## rhombohedral PuB₂C (R3̄m)
HSE06 results
electronic density of states near the Fermi level (within about 0.4 eV): 0.282 states/eV per atom
near-EF spin polarization: 42.02 %
largest atomic spin magnetic moment: 4.479 Bohr magnetons

## rhombohedral Mg₂CeNi₉ (R3̄m), iron dopant on a nickel site (site 1 of 3), 1 out of 36
r²SCAN results
electronic density of states near the Fermi level (within about 0.4 eV): 0.948 states/eV per atom
near-EF spin polarization: -45.68 %
largest atomic spin magnetic moment: 2.875 Bohr magnetons

## orthorhombic Mg₃Zr₂Ga₃ (Pmmm)
r²SCAN results
electronic density of states near the Fermi level (within about 0.4 eV): 0.329 states/eV per atom

## trigonal Hf₄SSe₅Te₂ (P3m1)
rev-vdW-DF2 results
electronic density of states near the Fermi level (within about 0.4 eV): 0.232 states/eV per atom